Calculated properties

[DFT (r2SCAN)] Sc2Fe2CP2 (C2/m, monoclinic): energy above hull (E_hull) = 137 meV/atom, E_coh = 5.37 eV atom⁻¹, electronic density of states at the Fermi level N(E_F) = 0.48 per eV per atom, bare Sommerfeld coefficient = 7.91 mJ/(mol K²), density = 4.99 g/cm3
[PBEsol+DMFT] chromium diboride (CrB2) (R-3m, rhombohedral), (10-10) biaxial strain, ε = -2.4%: Sommerfeld constant = 3.378 mJ/(mol K²); vs expt.: unstrained CrB2 (P6/mmm): Sommerfeld coefficient 13.59 mJ/(mol K²)
[DFT (r2SCAN)] Hf2RuSi2 (P4/mbm): energy above hull (E_hull) = 15 meV/atom, E_coh = 6.60 eV atom⁻¹, electronic density of states at the Fermi level N(E_F) = 0.31 per eV per atom, bare Sommerfeld coefficient = 3.70 mJ/(mol K²), density = 10.56 g/cm3, ΔE_f with SOC = -0.926 eV atom⁻¹
[r2SCAN+rVV10] Sn4SeS5 (C2/m, monoclinic): S_vib(50 K) = 50 J/(mol K), S_vib(100 K) = 137 J/(mol K), S_vib(200 K) = 274 J/(mol K), S_vib(298 K) = 366 J/(mol K), S_vib(600 K) = 535 J/(mol K), S_vib(1000 K) = 661 J/(mol K)